Simulation summary

| compound | space group | functional | remark | result |
|---|---|---|---|---|
| ZrOs2Zn | Fm-3m | r2SCAN | - | magnetic moment 0.00 μB/formula unit |
| MgCoF6 | R-3 | r²SCAN+U | - | total magnetic moment 0.00 μB per formula unit |
| LaB | Cmcm | r²SCAN+rVV10 | - | net moment per formula unit 0.00 μB |
| CaPb2TeO6 | P21/c | r2SCAN | - | total magnetic moment 0.00 μB per formula unit |
| HfMnIr2 | Fm-3m | r2SCAN | - | magnetic moment 5.0 μB per formula unit |
| TiNbO4 | I-4m2 | AM05 | - | magnetic moment 0.55 μB/formula unit |
| Mn2IrCo2CuAl2 | Fmm2 | vdW-DF2 | another spin order may be lower | magnetic moment 7.98 μB/formula unit |
| Na2Ba5Mg3H18 | R-3 | r2SCAN | - | magnetic moment 0.00 μB/formula unit |